Crystal; Symmetry; Theory; Remark; Result
Mg3Hg3S2Te4; P3m1; PBEsol; -; "cell volume (12 atoms) 365.6 Å³; volume per atom 30.46 Å³"
tetragonal F4 Ni1 Rb2; I4/mmm; r2SCAN+U; -; "cell volume (14 atoms) 229.2 Å³; volume per atom 16.37 Å³"
RuCoNi; I4mm; MACE-MPA-0 (machine-learned potential); -; "cell volume (Z = 2) 72.11 Å³; volume per atom 12.02 Å³"
rhombohedral TlPF6 (thallium(I) hexafluorophosphate); R-3; r2SCAN; -; "cell volume (hexagonal axes) 345.4 Å³; number of formula units Z 3; volume per atom 14.39 Å³"
TaIrAuNi; I-4m2; PBEsol; -; "cell volume 115.9 Å³; number of formula units Z 2; volume per atom 14.49 Å³"
ZrGe; Pnma; SevenNet-l3i5 (machine-learned potential); -; "cell volume (Z = 4) 153.0 Å³; volume per atom 19.12 Å³"
cubic Fe1 Ta3; Pm-3n; PET-OMat-S (machine-learned potential); -; "cell volume 131.5 Å³; number of formula units Z 2"
AlCu; P3m1; PET-OMAD-S (machine-learned potential); -; cell volume (Z = 2) 53.92 Å³
CaLaIr4As4; P4/mmm; PET-MAD-S 1.6 (machine-learned potential); -; "cell volume 191.0 Å³; number of atoms in the cell 10"
orthorhombic Al1 Co1 Nb1; Pnma; r2SCAN; -; cell volume (Z = 8) 340.8 Å³
tetragonal As1 Ca2 Hg2 Sb1; P4mm; rVV10; -; "cell volume 191.6 Å³; number of formula units Z 1; volume per atom 31.93 Å³"
CrB-type ZrNi; -; EAM (force field); doubtful: it relaxed to a cell whose proportions differ from the given one's by over 8%; "cell volume 126.7 Å³; number of formula units Z 4; volume per atom 15.84 Å³"
orthorhombic As3 Bi2 Sb1; Pmmn; r2SCAN+rVV10; -; "cell volume 311.6 Å³; number of atoms in the cell 12; volume per atom 25.97 Å³"
monoclinic Cr1 O6 P2; C2/c; r2SCAN+U; -; cell volume (36 atoms) 540.4 Å³
tetragonal Al1 Pt4 Zn11; P4/mmm; r2SCAN; -; cell volume (16 atoms) 223.2 Å³
tetragonal In5 Mg1 Ni4 Sn2; P-42m; PET-OMat-S (machine-learned potential); -; cell volume (12 atoms) 240.4 Å³
RuOsAl2; P4/mmm; PET-OMAD-S (machine-learned potential); -; "cell volume 53.14 Å³; number of atoms in the cell 4; volume per atom 13.29 Å³"
Ca3Ga2Sb4; C2/c; MACE-MPA-0 (machine-learned potential); -; "cell volume 1081 Å³; number of atoms in the cell 36"
rhombohedral K4CdCl6 (tetrapotassium cadmium hexachloride); R-3c; r2SCAN; -; cell volume (hexagonal axes, Z = 6) 1891 Å³
tetragonal N4 Si2 Ti1; I-42d; PET-OMat-S (machine-learned potential); -; cell volume (Z = 4) 299.9 Å³
orthorhombic-I hafnium dioxide; Pbca; SevenNet-l3i5 (machine-learned potential); -; "cell volume 280.6 Å³; number of formula units Z 8; volume per atom 11.69 Å³"
rhombohedral Cd2 Co9 Gd1; R-3m; PBE+U; -; "cell volume (hexagonal axes) 500.8 Å³; number of formula units Z 3"
tetragonal Mo1 Zr4; I4/m; r2SCAN; -; "cell volume 215.2 Å³; number of formula units Z 2"
triclinic Ir7 Pt1 Rh2; P-1; r2SCAN; -; "cell volume 142.0 Å³; number of formula units Z 1"
monoclinic As3 Ga1 In5 P3; Cm; MACE-MPA-0 (machine-learned potential); -; "cell volume 650.9 Å³; number of atoms in the cell 24"
tetragonal O5 Sn1 W1; I4mm; LDA; -; "cell volume 259.6 Å³; number of atoms in the cell 14"
monoclinic SiO2 (silicon dioxide); P21/c; r2SCAN; -; "cell volume (Z = 24) 1152 Å³; volume per atom 16.00 Å³"
rhombohedral C1 Li1 N1 O1; R-3; r2SCAN; -; cell volume (hexagonal axes, 72 atoms) 931.4 Å³
cubic Cd3 Ir2; P4132; r2SCAN; -; "cell volume 351.2 Å³; number of formula units Z 4"
orthorhombic Be2 Er1 Rh3; Imma; PBEsol; -; "cell volume 328.3 Å³; number of formula units Z 4; volume per atom 13.68 Å³"
monoclinic Ga1 O6 Ru1 Sr2; C2/m; r2SCAN; -; cell volume (Z = 2) 237.4 Å³
orthorhombic Cl2 Hg1 Na2 O1; Cmcm; r2SCAN+rVV10; -; cell volume (Z = 4) 563.0 Å³